* Zn2GeSe4 [I-42m, no. 121]: a thermal average over PBEsol's bands (fitted to HSE06's) conduction-band conductivity mass m*_σ based on HSE06 band energies 0.225 m0
* Th3P4 [I-43d], carriers: electrons: a thermal average over PBEsol's bands (fitted to HSE06's, with spin-orbit coupling) conduction-band conductivity mass m*_σ based on HSE06 band energies 0.316 m0